Calculated properties

* Ni5YB2 (space group Immm, #71): DFT-r2SCAN L* (CIELAB colour) 82, CIELAB red-green coordinate a* 1, b* value 3, chroma C* 3
* Mg5GaSn6 (space group Cmmm): DFT-r2SCAN L* (CIELAB colour) 91, CIELAB red-green coordinate a* 0.00, b* value 1, chroma C* 1
* IrNiGe2 (space group Pmn2_1, #31): DFT-r2SCAN L* (CIELAB colour) 77, CIELAB red-green coordinate a* 2, b* value 4, chroma C* 4
* Al10Pd2Ca (space group Cmcm, #63): DFT-r2SCAN L* (CIELAB colour) 86, CIELAB red-green coordinate a* 1, b* value 0.00, chroma C* 1
* Ti2BC (space group Cmcm, #63): DFT-r2SCAN L* (CIELAB colour) 75, CIELAB red-green coordinate a* -1, b* value 2, chroma C* 2
* Au4PdSc5 (space group P4/mmm, #123): DFT-r2SCAN L* (CIELAB colour) 64, CIELAB red-green coordinate a* 18, b* value 12, chroma C* 22
* CrMo4V (space group P4/mmm, #123): DFT-r2SCAN L* (CIELAB colour) 83, CIELAB red-green coordinate a* -2, b* value 4, chroma C* 5
* Y2Sn5 (space group Pmmn): DFT-r2SCAN L* (CIELAB colour) 82, CIELAB red-green coordinate a* 0.00, b* value 4, chroma C* 4
* Au3Pd (space group I4/mmm, #139): DFT-r2SCAN L* (CIELAB colour) 79, CIELAB red-green coordinate a* 1, b* value 2, chroma C* 2
* In3CuPd2La3 (space group P-62m, #189): DFT-r2SCAN L* (CIELAB colour) 79, CIELAB red-green coordinate a* -1, b* value 8, chroma C* 8
* TiMgSc2O (space group P4/mmm, #123): DFT-r2SCAN L* (CIELAB colour) 73, CIELAB red-green coordinate a* 3, b* value -2, chroma C* 4
* Pd3W (space group Pmmn, #59): DFT-r2SCAN L* (CIELAB colour) 82, CIELAB red-green coordinate a* 0.00, b* value -2, chroma C* 2
* PdRhNiTi (space group Pmmm, #47): DFT-r2SCAN L* (CIELAB colour) 86, CIELAB red-green coordinate a* -1, b* value 0.00, chroma C* 1
* Au11CaSi (space group C2/m, #12): DFT-r2SCAN L* (CIELAB colour) 84, CIELAB red-green coordinate a* 1, b* value 12, chroma C* 12
* Pb3NiDy5 (space group P6_3/mcm, #193): DFT-r2SCAN L* (CIELAB colour) 73, CIELAB red-green coordinate a* 3, b* value -5, chroma C* 6
* V5Ru4Ir (space group P4/mmm): DFT-r2SCAN L* (CIELAB colour) 82, CIELAB red-green coordinate a* 1, b* value -1, chroma C* 1
* Zr5Sb3Se (space group P6_3/mcm, #193): DFT-r2SCAN L* (CIELAB colour) 75, CIELAB red-green coordinate a* 5, b* value 8, chroma C* 9
* Pd3Au4In (space group Immm): DFT-r2SCAN L* (CIELAB colour) 81, CIELAB red-green coordinate a* 0.00, b* value 3, chroma C* 3
* VNi6Cu2 (space group P-62m): DFT-r2SCAN L* (CIELAB colour) 84, CIELAB red-green coordinate a* -1, b* value 1, chroma C* 1
* Zr3Ni2AuAl3 (space group P-62m): DFT-r2SCAN L* (CIELAB colour) 80, CIELAB red-green coordinate a* -3, b* value 2, chroma C* 3
* LaMg5In7 (space group Imm2): DFT-r2SCAN L* (CIELAB colour) 89, CIELAB red-green coordinate a* 0.00, b* value -1, chroma C* 1
* PdMg3 (space group Pmmn, #59): DFT-r2SCAN L* (CIELAB colour) 87, CIELAB red-green coordinate a* -2, b* value 5, chroma C* 5
* CuRuTi4 (space group P4/mmm, #123): DFT-r2SCAN L* (CIELAB colour) 81, CIELAB red-green coordinate a* -1, b* value 2, chroma C* 2
* RhNi2Sc6 (space group Immm, #71): DFT-r2SCAN L* (CIELAB colour) 79, CIELAB red-green coordinate a* 1, b* value 6, chroma C* 6